According to PET-OMAD, ScTl in Pm-3m has a thermal pressure coefficient at 300 K from a machine-learning potential of 3.69 MPa/K.
At the PET-MAD level, cubic B6 La1 in Pm-3m shows a thermal pressure coefficient at 300 K from a machine-learning potential of 3.43 MPa/K.
According to PET-OMAD, tetragonal Ba1 O6 Ta2 in P4/mmm has a thermal pressure coefficient at 300 K from a machine-learning potential of 3.22 MPa/K.
At the PET-OMAD level, trigonal C1 Nb2 in P-3m1 shows a thermal pressure coefficient at 300 K from a machine-learning potential of 2.73 MPa/K.